Computed values

At the HSE06 level, Nb2Cr3Mo [R-3m] (+0.5% biaxial strain in the (0001) plane) shows a lowest zone-center optical phonon frequency (negative if imaginary) of 163.8 1/cm.